1. Hf5Nb (P-62m): r²SCAN L* value 82, a* (CIELAB colour) -3, colour coordinate b* 2, CIE 1976 a,b chroma 3
2. ordered YIn0.5Al0.5 (Amm2): r²SCAN L* value 72, a* (CIELAB colour) 2, colour coordinate b* 9, CIE 1976 a,b chroma 9